Computed values

Within PET-OMAD-S (machine-learned potential), Ag1 Cd2 Ga1 Se4 [I-42m] is found to have a unit-cell volume (Z = 2) of 419.0 Å³. Mg2 Na1 Pd2 Rh1 [P4/mmm] was studied in DFT (PBEsol), where its conventional cell volume equals 96.24 Å³ and its number of formula units Z equals 1. zinc-blende HgSe [F-43m] was studied in Stillinger-Weber (force field), where its cell volume V (8 atoms) equals 225.2 Å³. Ag1 Ga2 Sb1 Te2 [I-4m2] was studied in SevenNet-0 (machine-learned potential), where its unit cell volume (12 atoms) equals 375.3 Å³ and its volume per atom equals 31.27 Å³. Within DFT (PBEsol), Ta1 W7 [P-4m2] is found to have a unit-cell volume of 129.4 Å³, a number of atoms in the cell of 8 and a volume per atom of 16.18 Å³. Within DFT (r2SCAN), Al1 Fe1 Ru1 Ta1 [F-43m] is found to have a cell volume V (16 atoms) of 218.6 Å³. Ba2 Hf1 O6 Zr1 [P4/mmm] was studied in DFT (r2SCAN), where its unit cell volume (10 atoms) equals 146.6 Å³. Ra2 Sn1 [Fm-3m] was studied in r²SCAN+SOC, where its conventional cell volume equals 645.1 Å³ and its number of atoms in the cell equals 12. Within DFT (PBE), Au1 Bi1 Te2 [P3m1] is found to have a volume of the unit cell (4 atoms) of 152.3 Å³. TaIrGe [F-43m] was studied in AM05, where its volume of the unit cell (Z = 4) equals 211.3 Å³. Within DFT (r2SCAN), Cs2HF [Fm-3m] is found to have a volume of the conventional unit cell (16 atoms) of 405.6 Å³ and a volume per atom of 25.35 Å³. Mo1 O6 W1 [P21/m] was studied in r²SCAN+rVV10, where its unit cell volume equals 196.6 Å³, its number of formula units Z equals 2 and its volume per atom equals 12.29 Å³. Within rev-vdW-DF2, Fe [Fm-3m] (remark: doubtful) is found to have a unit-cell volume (4 atoms) of 40.14 Å³. PtNi2 [C2/m] was studied in MACE-MPA-0 (machine-learned potential), where its unit-cell volume equals 151.7 Å³ and its number of atoms in the cell equals 12. Ge1 Mo6 Nb6 Pb2 Si1 [R3] was studied in HSE12, where its cell volume (hexagonal axes) equals 796.7 Å³ and its number of formula units Z equals 3. Nb1 Pt1 Rh2 [P4/mmm] was studied in DFT (r2SCAN), where its conventional cell volume equals 59.26 Å³ and its number of atoms in the cell equals 4.